Computed values

Q: What does HISS give for GePb2C2Sn (space group I-4m2)?
A: The unit cell volume (12 atoms) is 258.1 Å³.

Q: What does r²SCAN give for bcc elemental tantalum?
A: The unit cell volume (2 atoms) is 36.09 Å³ and the volume per atom is 18.04 Å³.

Task: estimate the r²SCAN result for Ba2Ac3As2S3 (space group I4/mmm).
Answer: unit cell volume (Z = 2) 644.0 Å³

Task: estimate the r²SCAN result for In5N2P2Sb (space group R3m).
Answer: unit cell volume (hexagonal axes, 30 atoms) 688.9 Å³

Q: What does r²SCAN give for Al3GaN4 (space group Cm)?
A: The unit cell volume (16 atoms) is 170.4 Å³.

Q: What does rev-vdW-DF2 give for AgIn5Se8 (space group P-42m)?
A: The unit cell volume is 400.7 Å³, the number of atoms in the cell is 14 and the volume per atom is 28.62 Å³.

Task: estimate the r²SCAN result for Zr4Cu3 (space group I4/mmm).
Answer: unit cell volume 254.9 Å³ and number of atoms in the cell 14

Q: What does r²SCAN give for Zr4B2SnGe (space group P-6m2)?
A: The unit cell volume is 148.8 Å³ and the number of formula units Z is 1.

Task: estimate the HISS result for Ni4In5 (space group I4/mmm).
Answer: unit cell volume (18 atoms) 298.2 Å³ and volume per atom 16.57 Å³

Q: What does PBE+SOC give for TaSiC2 (space group P63mc)?
A: The unit cell volume (Z = 2) is 99.46 Å³.

Task: estimate the r²SCAN result for LaCoNiAs2 (space group P4/nmm).
Answer: unit cell volume (10 atoms) 167.5 Å³ and volume per atom 16.75 Å³

Q: What does r²SCAN give for LiPt (space group P-6m2)?
A: The unit cell volume (2 atoms) is 27.22 Å³ and the volume per atom is 13.61 Å³.

Q: What does r²SCAN give for Ca4Ag3Zn (space group Pmm2)?
A: The unit cell volume (Z = 1) is 213.2 Å³.

Task: estimate the r²SCAN result for BaZn2As2 (space group P-3m1).
Answer: unit cell volume 120.5 Å³ and number of formula units Z 1

Task: estimate the PBEsol result for Hf2ZrV3N6 (space group P-62m).
Answer: unit cell volume 121.0 Å³ and number of atoms in the cell 12

Q: What does PET-OMAD-S (machine-learned potential) give for PbHg2SeTe2 (space group Imm2)?
A: The unit cell volume (Z = 2) is 431.8 Å³.

Task: estimate the GFN1-xTB (tight binding) result for CSi3 (space group Cmcm).
Answer: unit cell volume (Z = 4) 258.1 Å³

Task: estimate the PBE+U result for Li2CoOF3 (space group C2/m).
Answer: unit cell volume (28 atoms) 292.3 Å³ and volume per atom 10.44 Å³

Task: estimate the r²SCAN result for Mo2Be6C5 (space group R-3m).
Answer: unit cell volume (hexagonal axes, Z = 3) 302.2 Å³

Task: estimate the r²SCAN result for RuCu4Ni4 (space group I4/mmm).
Answer: unit cell volume 204.9 Å³ and number of atoms in the cell 18

Q: What does SevenNet-0 (machine-learned potential) give for RuVO4 (space group Cmmm) (remark: doubtful: it relaxed to a cell whose proportions differ from the given one's by over 8%)?
A: The unit cell volume (12 atoms) is 126.9 Å³ and the volume per atom is 10.57 Å³.

Task: estimate the r²SCAN+rVV10 result for CsKTe3 (space group Imm2).
Answer: unit cell volume (Z = 2) 399.0 Å³ and volume per atom 39.90 Å³

Task: estimate the PBEsol result for RhCo5Ni2 (space group Pmmn).
Answer: unit cell volume (Z = 2) 174.2 Å³ and volume per atom 10.89 Å³

Q: What does r²SCAN+rVV10 give for Zn(NH2)F (space group P212121)?
A: The unit cell volume (20 atoms) is 186.2 Å³.

Q: What does r²SCAN+D3(BJ) give for RbSbO2 (space group C2/c)?
A: The unit cell volume (16 atoms) is 325.3 Å³.

Task: estimate the vdW-DF-cx result for MoRe2N2 (space group R-3m).
Answer: unit cell volume (hexagonal axes) 161.1 Å³ and number of formula units Z 3

Q: What does SevenNet-0 (machine-learned potential) give for MgLaPdAg (space group R3m)?
A: The unit cell volume (hexagonal axes, Z = 3) is 276.7 Å³.

Task: estimate the optPBE-vdW result for magnesium chromate(VI) (space group Cmcm).
Answer: unit cell volume 298.4 Å³ and number of atoms in the cell 24

Q: What does rVV10 give for BiSbSe2Te (space group P21/m)?
A: The unit cell volume is 311.2 Å³ and the number of atoms in the cell is 10.

Task: estimate the HSE06+D3 result for C10H4N4S4 (space group P21/c).
Answer: unit cell volume 592.0 Å³, number of atoms in the cell 44 and volume per atom 13.45 Å³

Q: What does r²SCAN give for Hf2NbFe (space group R-3m)?
A: The unit cell volume (hexagonal axes) is 1331 Å³, the number of formula units Z is 18 and the volume per atom is 18.49 Å³.

Task: estimate the r²SCAN result for Ti2Ta5Mn (space group Pn-3m).
Answer: unit cell volume 275.8 Å³, number of formula units Z 2 and volume per atom 17.24 Å³